DFT results

| compound | space group | system | method | remark | result |
|---|---|---|---|---|---|
| aluminium tantalate | Pbcn, #60 | Ta(Al) | r2SCAN with HSE06 band edges | further charges may be stable | zero phonon line (hole capture at charge +1) 3.99 eV; relaxation energy (hole capture at charge +1) 1.09 eV; mean phonon energy (hole capture at charge +1) 76 meV; lower bound on the Huang Rhys factor (hole capture at charge +1) 14.3; classical barrier to nonradiative capture (hole capture at charge +1) 1.92 eV; emission peak if radiative (hole capture at charge +1) 2.90 eV |
| YSc₂In₃Se₆ | C2/m, #12 | Zr(Sc) | r2SCAN+rVV10 with HSE06 band edges | - | zero phonon line (electron capture at charge +1) 0.43 eV; relaxation energy (electron capture at charge +1) 0.14 eV; emission peak if radiative (electron capture at charge +1) 0.28 eV; emission width at 300 K (electron capture at charge +1) 0.20 eV |
| SnB2O3F2 | P31m | Be on B's site | r2SCAN+rVV10 with HSE06 band edges | further charges may be stable | zero phonon line (electron capture at charge 0) 4.41 eV; relaxation energy (electron capture at charge 0) 1.17 eV; mean phonon energy (electron capture at charge 0) 81 meV; lower bound on the Huang Rhys factor (electron capture at charge 0) 14.4; classical barrier to nonradiative capture (electron capture at charge 0) 2.25 eV; emission peak if radiative (electron capture at charge 0) 3.24 eV |
| Cu₂CdGeSe₃S | Cm, #8 | Sb(Ge) | r2SCAN with HSE06 band edges | - | zero phonon line (hole capture at charge 0) 0.77 eV; relaxation energy (hole capture at charge 0) 0.17 eV; mean phonon energy (hole capture at charge 0) 22 meV; lower bound on the Huang Rhys factor (hole capture at charge 0) 7.5; classical barrier to nonradiative capture (hole capture at charge 0) 0.54 eV; emission peak if radiative (hole capture at charge 0) 0.60 eV |
| ZnIn2SnP4 | I-42m | P vacancy | r2SCAN with HSE06 band edges | - | zero phonon line (hole capture at charge 0) 0.75 eV; relaxation energy (hole capture at charge 0) 0.42 eV; mean phonon energy (hole capture at charge 0) 14 meV; lower bound on the Huang Rhys factor (hole capture at charge 0) 30.7; classical barrier to nonradiative capture (hole capture at charge 0) 0.06 eV |
| ordered Ga₀.₇₅Al₀.₂₅N | Pm, #6 | V(Al) | r2SCAN with HSE06 band edges | - | zero phonon line (electron capture at charge -2) 1.10 eV; relaxation energy (electron capture at charge -2) 0.53 eV; mean phonon energy (electron capture at charge -2) 61 meV; lower bound on the Huang Rhys factor (electron capture at charge -2) 8.7; classical barrier to nonradiative capture (electron capture at charge -2) 0.15 eV; emission peak if radiative (electron capture at charge -2) 0.57 eV |
| barite-type strontium sulfate | - | N(O), 8d site (0.08, 0.02, 0.81) | r2SCAN with HSE06 band edges | - | zero phonon line (electron capture at charge 0) 5.37 eV; relaxation energy (electron capture at charge 0) 1.78 eV; mean phonon energy (electron capture at charge 0) 79 meV; emission peak if radiative (electron capture at charge 0) 3.59 eV; emission width at 300 K (electron capture at charge 0) 0.93 eV |
| stannite CZGeS | I-42m, no. 121 | Tb substitutional on Cu | r2SCAN with HSE06 band edges | further charges may be stable | zero phonon line (electron capture at charge +1) 0.88 eV; classical barrier to nonradiative capture (electron capture at charge +1) 0.00 eV |
| tetragonal LaVO4 | I41/amd | F on O's site | r2SCAN with HSE06 band edges | - | zero phonon line (hole capture at charge 0) 3.43 eV; relaxation energy (hole capture at charge 0) 1.14 eV; mean phonon energy (hole capture at charge 0) 81 meV; lower bound on the Huang Rhys factor (hole capture at charge 0) 14.1; classical barrier to nonradiative capture (hole capture at charge 0) 1.15 eV; emission peak if radiative (hole capture at charge 0) 2.29 eV |
| BeO | P42/mnm | Co on Be's site | r2SCAN with HSE06 band edges | - | zero phonon line (hole capture at charge -1) 6.25 eV; relaxation energy (hole capture at charge -1) 1.16 eV; mean phonon energy (hole capture at charge -1) 103 meV; lower bound on the Huang Rhys factor (hole capture at charge -1) 11.2; classical barrier to nonradiative capture (hole capture at charge -1) 5.62 eV; emission peak if radiative (hole capture at charge -1) 5.10 eV |
| ferroelectric lithium tantalate | R3c, #161 | N(O) | r2SCAN with HSE06 band edges | - | zero phonon line (electron capture at charge 0) 3.27 eV; relaxation energy (electron capture at charge 0) 1.35 eV; mean phonon energy (electron capture at charge 0) 61 meV; lower bound on the Huang Rhys factor (electron capture at charge 0) 22.2; classical barrier to nonradiative capture (electron capture at charge 0) 0.69 eV; emission peak if radiative (electron capture at charge 0) 1.92 eV |
| ordered Ga₀.₂₅Al₀.₇₅P | P4̄3m, #215 | V(P) | r2SCAN with HSE06 band edges | further charges may be stable | zero phonon line (hole capture at charge 0) 1.55 eV; relaxation energy (hole capture at charge 0) 0.57 eV; mean phonon energy (hole capture at charge 0) 25 meV; lower bound on the Huang Rhys factor (hole capture at charge 0) 22.7; classical barrier to nonradiative capture (hole capture at charge 0) 0.43 eV; emission peak if radiative (hole capture at charge 0) 0.98 eV |
| CsLiSO4 | Pnma | Zn on Li's site | r2SCAN with HSE06 band edges | The perfect crystal gains by a distortion that a defect or a carrier set off in another calculation, so it is probably unstable at 0 K, and these numbers are for the undistorted form | zero phonon line (hole capture at charge -1) 4.67 eV; relaxation energy (hole capture at charge -1) 2.10 eV; mean phonon energy (hole capture at charge -1) 37 meV; lower bound on the Huang Rhys factor (hole capture at charge -1) 56.6; classical barrier to nonradiative capture (hole capture at charge -1) 0.78 eV; emission peak if radiative (hole capture at charge -1) 2.56 eV |
| petedunnite (CaZnSi₂O₆) | C2/c, #15 | Li(Zn) | r2SCAN with HSE06 band edges | further charges may be stable | zero phonon line (electron capture at charge 0) 4.85 eV; relaxation energy (electron capture at charge 0) 1.30 eV; mean phonon energy (electron capture at charge 0) 82 meV; lower bound on the Huang Rhys factor (electron capture at charge 0) 15.8; classical barrier to nonradiative capture (electron capture at charge 0) 2.42 eV; emission peak if radiative (electron capture at charge 0) 3.55 eV |
| ilmenite-type LN | R3̄, #148 | Cl(O) | r2SCAN with HSE06 band edges | - | zero phonon line (hole capture at charge 0) 3.99 eV; relaxation energy (hole capture at charge 0) 1.17 eV; mean phonon energy (hole capture at charge 0) 63 meV; lower bound on the Huang Rhys factor (hole capture at charge 0) 18.7; classical barrier to nonradiative capture (hole capture at charge 0) 1.69 eV; emission peak if radiative (hole capture at charge 0) 2.82 eV |
| CuNb₁₃O₃₃ | C2/m, #12 | Cu(Nb), lattice site 4i, frac. coords [0.14, 0, 0.97] | r2SCAN with HSE06 band edges | further charges may be stable; By its imaginary polar vibration the perfect crystal would distort at 0 K, and these numbers are for the undistorted form | zero phonon line (electron capture at charge -2) 1.67 eV; relaxation energy (electron capture at charge -2) 0.66 eV; mean phonon energy (electron capture at charge -2) 69 meV; lower bound on the Huang Rhys factor (electron capture at charge -2) 9.4 |
| MgGa₂GeN₄ | I4̄2m, #121 | Li(Mg) | r2SCAN with HSE06 band edges | further charges may be stable | zero phonon line (electron capture at charge 0) 2.53 eV; relaxation energy (electron capture at charge 0) 0.69 eV; mean phonon energy (electron capture at charge 0) 59 meV; lower bound on the Huang Rhys factor (electron capture at charge 0) 11.8; classical barrier to nonradiative capture (electron capture at charge 0) 1.23 eV; emission peak if radiative (electron capture at charge 0) 1.84 eV |
| ordered Cd₀.₇₅Zn₀.₂₅Te | P4̄3m, #215 | F(Te) | r2SCAN+rVV10 with HSE06 band edges | - | zero phonon line (electron capture at charge 0) 1.03 eV; mean phonon energy (electron capture at charge 0) 15 meV; classical barrier to nonradiative capture (electron capture at charge 0) 0.05 eV |
| aluminium selenide | Cc, #9 | Si(Al), site 4a: 0.16 0.4 0.49 | r2SCAN with HSE06 band edges | - | zero phonon line (hole capture at charge -1) 1.55 eV; relaxation energy (hole capture at charge -1) 0.78 eV; emission peak if radiative (hole capture at charge -1) 0.77 eV; emission width at 300 K (hole capture at charge -1) 0.49 eV |
| HfZr3O8 | I-42m | O vacancy, site 8i at 0.25 0.25 0.1 | r2SCAN with HSE06 band edges | further charges may be stable | zero phonon line (hole capture at charge 0) 4.45 eV; relaxation energy (hole capture at charge 0) 1.08 eV; mean phonon energy (hole capture at charge 0) 48 meV; lower bound on the Huang Rhys factor (hole capture at charge 0) 22.6; classical barrier to nonradiative capture (hole capture at charge 0) 2.64 eV; emission peak if radiative (hole capture at charge 0) 3.37 eV |
| wurtzite magnesium telluride | - | N(Te) | r2SCAN+rVV10 with HSE06 band edges | - | zero phonon line (electron capture at charge 0) 2.75 eV; relaxation energy (electron capture at charge 0) 0.84 eV; mean phonon energy (electron capture at charge 0) 17 meV; lower bound on the Huang Rhys factor (electron capture at charge 0) 49.4; classical barrier to nonradiative capture (electron capture at charge 0) 1.09 eV; emission peak if radiative (electron capture at charge 0) 1.91 eV |
| hafnium molybdate | P3̄1c, #163 | C(O), lattice site 12i, frac. coords [0.05, 0.36, 0.8] | r2SCAN+rVV10 with HSE06 band edges | - | zero phonon line (electron capture at charge +4) 2.34 eV; relaxation energy (electron capture at charge +4) 0.94 eV; mean phonon energy (electron capture at charge +4) 76 meV; classical barrier to nonradiative capture (electron capture at charge +4) 0.51 eV; emission peak if radiative (electron capture at charge +4) 1.39 eV; emission width at 300 K (electron capture at charge +4) 0.66 eV |
| calcium thiocyanate | C2/c, #15 | S(N) | r2SCAN with HSE06 band edges | - | zero phonon line (electron capture at charge +1) 2.34 eV; relaxation energy (electron capture at charge +1) 0.82 eV; mean phonon energy (electron capture at charge +1) 41 meV; lower bound on the Huang Rhys factor (electron capture at charge +1) 19.8; classical barrier to nonradiative capture (electron capture at charge +1) 0.72 eV; emission peak if radiative (electron capture at charge +1) 1.53 eV |
| Ca₂ZnO₃ | Cmc2₁, #36 | Fe(Zn) | r2SCAN with HSE06 band edges | further charges may be stable | zero phonon line (hole capture at charge 0) 3.08 eV; relaxation energy (hole capture at charge 0) 1.08 eV; mean phonon energy (hole capture at charge 0) 60 meV; lower bound on the Huang Rhys factor (hole capture at charge 0) 18.0; classical barrier to nonradiative capture (hole capture at charge 0) 0.92 eV; emission peak if radiative (hole capture at charge 0) 2.00 eV |